According to DFT (PBEsol), TiSiC2 (space group R3m) (+2% biaxial strain in the (0001) plane) has a lowest optical phonon frequency at Γ (imaginary shown as negative) of 87.20 cm⁻¹.
According to r2SCAN meta-GGA, CaMg2Ag2 (space group I4/mmm) has a calcium 3d density of states at the Fermi energy per eV per calcium atom of 0.57 and a silver 4d density of states at the Fermi energy per eV per silver atom of 0.031.
According to r2SCAN meta-GGA, dicopper antimonide (space group P4/nmm) has an atomization energy per atom of 3.41 eV atom⁻¹.
According to r2SCAN+rVV10, BaAg2BiP (space group P4/nmm) has a magnitude of the Bi quadrupole coupling constant of 560 MHz, a highest Bi NQR frequency of 93.4 MHz, a Vzz at the P nucleus of 2.28 ×10²¹ V/m² and an asymmetry parameter of the electric field gradient at P of 0.00.
According to PBE0, Mg3SeS2 (space group P-3m1) has a calculated bandgap of 3.64 eV.
At the evGW0@r2SCAN level, InCdGaF6 (space group P312) (+3.6% biaxial strain in the (0001) plane, other dimensions held) shows a calculated bandgap of 6.13 eV.
According to r2SCAN meta-GGA, Ti4MnFe3 (space group P4/mmm) (remark: metallic, and in good metals electrons carry most of the heat) has a K/μ of 1.65, a longitudinal elastic wave velocity (vl) of 6.72 km/s, a S-wave velocity VS of 3.89 km/s, a Debye sound velocity vD of 4.32 km/s, a ΘD of 549 K and a minimum lattice thermal conductivity κ_min of 1.5 W/mK.
At the r2SCAN+rVV10 level, Sr4GaBi4 (space group P42/nmc) shows a stiffness matrix element C11 of 51.1 GPa, a stiffness matrix element C12 of 36.3 GPa, a stiffness matrix element C13 of 16.5 GPa, a stiffness matrix element C33 of 66.0 GPa, a stiffness matrix element C44 of 9.6 GPa and a stiffness matrix element C66 of 28.9 GPa.
At the mBEEF level, IrPtCo6Si4 (space group Pm) shows an average DOS within approximately ±0.4 eV of the Fermi level of 0.526 states/eV per atom, a spin polarisation near the Fermi level of -11.39 % and a largest local spin magnetic moment μ_spin of 1.197 μ_B.
According to r2SCAN meta-GGA, Y4CSeS2 (space group P2/m) has an electronic DOS at the Fermi energy of 0.29 per eV per atom.
According to r2SCAN meta-GGA, BaAu2SnTe2Se2 (space group C2) has a cell volume per atom of 32.7 Å^3/atom.
According to r2SCAN meta-GGA, Ba8Ni2Au (space group C2/m) has a barium 5d density of states at the Fermi energy per eV per barium atom of 0.71, a nickel 3d density of states at the Fermi energy per eV per nickel atom of 0.17 and a gold 5d density of states at the Fermi energy per eV per gold atom of 0.037.
According to r2SCAN meta-GGA, Co2GeS4 (space group Fd-3m) has a Vzz at the Co nucleus of -1.15 ×10²¹ V/m², an asymmetry parameter of the electric field gradient at Co of 0.00, a magnitude of the Co quadrupole coupling constant of 11.7 MHz, a highest Co NQR frequency of 2.50 MHz, a Vzz at the Ge nucleus of 0.00 ×10²¹ V/m² and a Vzz at the S nucleus of 12.3 ×10²¹ V/m².
At the r2SCAN meta-GGA level, Ba2Zn15In2 (space group R-3m) shows a Ba 5p orbital occupancy per atom of 6.0, a centre of gravity of the occupied Ba 5p states with respect to the Fermi energy of -13.30 eV, a Zn 3d orbital occupancy per atom of 10, a centre of gravity of the occupied Zn 3d states with respect to the Fermi energy of -7.62 eV, an In 5s orbital occupancy per atom of 1.5 and a centre of gravity of the occupied In 5s states with respect to the Fermi energy of -5.98 eV.
At the r2SCAN meta-GGA level, RuPdAl2 (space group P4/mmm) shows a Vzz at the Ru nucleus of 4.37 ×10²¹ V/m², an asymmetry parameter of the electric field gradient at Ru of 0.00, a magnitude of the Ru quadrupole coupling constant of 48.6 MHz, a highest Ru NQR frequency of 14.6 MHz, a Vzz at the Pd nucleus of -6.57 ×10²¹ V/m² and an asymmetry parameter of the electric field gradient at Pd of 0.00.
Measurements on unstrained BeO (P63mc) find a band gap of 10.6 eV. At the r2SCAN0 level, beta-beryllium monoxide (+4.5% biaxial strain in the (110) plane, other dimensions held) shows a calculated direct gap Eg,dir of 9.404 eV.
According to HSE06 with spin–orbit coupling, electrons in the conduction band of CsTa(PO4)2 (space group C2/m) has a thermopower at 300 K for a doping level of 1e+18 cm⁻³ of -577 μV K⁻¹, a thermopower at 300 K for a doping level of 1e+19 cm⁻³ of -380 μV K⁻¹, a thermopower at 300 K for a doping level of 1e+20 cm⁻³ of -188 μV K⁻¹ and a thermopower at 300 K for a doping level of 1e+21 cm⁻³ of -68 μV K⁻¹.
According to r2SCAN meta-GGA, Zn4BeS5 (space group I-4m2) (at 300 K) has a 100 × F_cubic/F_harmonic at classical thermal displacements of 19, a percentage contribution of four-phonon processes to the scattering of heat-carrying phonons of 11 and an off-diagonal contribution to lattice thermal conductivity in percent of 1.
At the r2SCAN meta-GGA level, Zr2Ni2AlSb (space group I-42d) (remark: signs depend on the cell's orientation) shows a piezoelectric strain constant d14 of -3.0 pC/N and a piezoelectric strain constant d36 of -2.7 pC/N.
According to r2SCAN+rVV10, hexagonal molybdenum phosphide (10-11) on a wurtzite-stannite Cu2CdSiSe4(110) substrate has a minimum interfacial distance of 2.33 Å and an interfacial dipole of 0.06 eV.
According to r2SCAN meta-GGA, La4Zn3Ge (space group P4/mmm) has an electronic DOS at the Fermi energy of 0.96 per eV per atom.
At the r2SCAN meta-GGA level, Hf2Fe3Ge (space group P63/mmc) shows a net magnetization of 0.76 μ_B/atom.
According to HSE06 with r2SCAN's spin-orbit shift, arsenene on GeH has a calculated band gap of GeH of 1.95 eV and a calculated band gap of arsenene of 2.12 eV.
According to SevenNet-0 (machine-learned potential), AuPdIn2 (space group Pm) (remark: doubtful) has an E_form of -0.35 eV atom⁻¹.
According to r2SCAN meta-GGA, Mg2CoIn (space group Cmcm) has a Vzz at the Mg nucleus of -0.59 ×10²¹ V/m², an asymmetry parameter of the electric field gradient at Mg of 0.58, a magnitude of the Mg quadrupole coupling constant of 2.85 MHz, a highest Mg NQR frequency of 0.808 MHz, a Vzz at the Co nucleus of -2.81 ×10²¹ V/m² and an asymmetry parameter of the electric field gradient at Co of 0.47.
According to r2SCAN meta-GGA, NbVAu (space group P-1) has a calculated band-gap energy (incl. SOC) of 0.00 eV.
According to r2SCAN meta-GGA, KTb2CuS4 (space group Cmcm) (at 600 K) has a phonon thermal conductivity along the a axis of 2.1 W/mK, a phonon thermal conductivity along b of 1.1 W/mK and a κL,c of 1.2 W/mK.
According to r2SCAN+rVV10, tetragonal zirconia-type hafnium oxide (001) with an iridium(001) overlayer (remark: this method failed a lab check: a work of adhesion's change between two substrates) has an interfacial cleavage energy of 1.82 J/m2, an interfacial work of adhesion (bounded above by 2γ of the metal) of 1.82 J/m2 and a Young–Dupré contact angle of 119 degrees.
According to evGW0@PBEsol, SnHg3S4 (space group P-43m) (+2% biaxial strain in the (001) plane) has a calculated direct gap Eg,dir of 1.540 eV.
At the HSE06 hybrid DFT level, a (001) slab of YAu4 (space group C2/m) (9.4 Å film) (remark: doubtful: it includes the strain energy of another functional's geometry) shows a surface energy of 1.11 J/m2.
According to r2SCAN meta-GGA, TaWN (space group P4/nmm) has a DOS at EF with SOC of 0.22 per eV per atom and a cohesive energy including spin-orbit coupling of 7.45 eV atom⁻¹.
In the lab, unstrained CuGaS2 (chalcopyrite, I-42d) shows a band gap of 2.4 eV (300 K). According to evGW0@PBEsol, chalcopyrite copper thiogallate (space group I-42d) (+0.75% biaxial strain in the (001) plane) has a calculated direct gap Eg,dir of 1.854 eV.